First-principles data

At the DFT (PBEsol) level, AgSn2 (#225) shows a unit cell volume (Z = 4) of 297.7 Å³ and a volume per atom of 24.81 Å³. According to HISS, SrPb2Te2Se (#12) has a volume of the conventional unit cell of 804.3 Å³ and a number of atoms in the cell of 24. At the DFT (PBE) level, BaGa2Se4 (#125) shows a volume of the unit cell of 419.3 Å³ and a number of formula units Z of 2. According to DFT (PBEsol), BSi2N (#25) has a cell volume V of 43.46 Å³, a number of atoms in the cell of 4 and a volume per atom of 10.87 Å³. According to r2SCAN meta-GGA, Mg2Cu3Si (P63/mmc) has a unit cell volume (12 atoms) of 167.7 Å³ and a volume per atom of 13.98 Å³. At the MACE-MPA-0 (machine-learned potential) level, HfAg2Au (#139) shows a volume of the unit cell of 145.4 Å³ and a number of atoms in the cell of 8. At the rev-vdW-DF2 level, MnNbS4 (Amm2) shows a volume of the conventional unit cell of 216.3 Å³ and a number of formula units Z of 2. At the r²SCAN+U level, Ti3Ru2Ir3Si2O20 (#65) shows a unit-cell volume (60 atoms) of 595.2 Å³. According to r2SCAN meta-GGA, PbSnO3 (lead metastannate) (#148) has a volume of the unit cell (hexagonal axes, Z = 6) of 515.5 Å³ and a volume per atom of 17.18 Å³. At the PET-MAD-S 1.6 (machine-learned potential) level, InAlNSb (Cm) shows a conventional cell volume of 321.6 Å³ and a number of formula units Z of 4. At the DFT-LDA level, CsTlF2 (Amm2) shows a unit cell volume (Z = 2) of 183.0 Å³. At the SevenNet-l3i5 (machine-learned potential) level, Ru3RhNiAl5 (#99) shows a unit cell volume of 133.7 Å³, a number of atoms in the cell of 10 and a volume per atom of 13.37 Å³.